Computed values

Calculations on Mn2GeSe4 (I-42m) with r2SCAN+rVV10 yield a hydrostatic pressure coefficient of the energy gap of -47.9 meV/GPa, a theoretical hydrostatic deformation potential of the gap (dE_g/dlnV) of 1.46 eV, a theoretical dE_g^dir/d ln V of 2.13 eV, a d(log moment)/d(log volume) of 0.18 and a bulk modulus (K) of 30.6 GPa.
Calculations on K2HfTeO6 (Fm-3m) with r²SCAN yield an electron DOS effective mass of 0.90 m_0, an effective density of states in the conduction band at 300 K of 2.2e+19 cm⁻³, an E_CB2 − E_CB1 of 2.47 eV, a hole effective mass of 2.0 m_0, a valence band DOS mass of 7.7 m_0 and a valence band effective density of states Nv at 300 K of 5.4e+20 cm⁻³.
With r²SCAN, we obtain for Y2MgCBi (P4/mmm) a rigidity modulus of 57.4 GPa, a modulus of elasticity in tension of 139 GPa, a Poisson's ratio of 0.21, a crystallographic density Dx of 6.42 g/cm³, a bulk modulus (K) of 81.4 GPa and a universal anisotropy factor AU of 0.05.
Calculations on Fe3GaAl2 (P4/mmm) with r²SCAN (remark: doubtful: it relaxed to a cell whose proportions differ from the given one's by over 8%) yield a lowest optical-branch frequency at the BZ center (negative for an imaginary mode) of 100.9 1/cm.
With r²SCAN, we obtain for FeCu12In3 (P4/mmm) a crystallographic density Dx of 9.058 g/cm³, an average distance from each atom to its closest neighbor of 2.614 Å, a lattice parameter a of 3.813 Å, a lattice constant c of 14.66 Å and a Cu-site bond length averaged over the 12 nearest neighbours of 2.663 Å.
With r²SCAN, we obtain for Sc3Ir7Si4 (C2/m) a lightness in the CIE L*a*b* color space of 76, an a* (CIELAB colour) of 0.00, a CIE 1976 b* coordinate of 1 and a colour coordinate C* (CIELAB) of 1.
Calculations on Ho3NbO7 (P-1) with r²SCAN yield an electron DOS effective mass of 3.9 m_0, an effective density of states in the conduction band at 300 K of 2e+20 cm⁻³ and an E_CB2 − E_CB1 of 0.08 eV.
With r²SCAN, we obtain for Co5Si3 (P6_3/mcm) a ħω_p of 3.11 eV, a root-mean-square Fermi velocity of 2.61 ×10⁵ m/s, a product of resistivity and mean free path of 17.2 ×10⁻¹⁶ Ω m², an ωp,min of 2.41 eV, a largest principal plasma frequency of 4.16 eV and a resistivity × MFP along the best axis of 8.80 ×10⁻¹⁶ Ω m².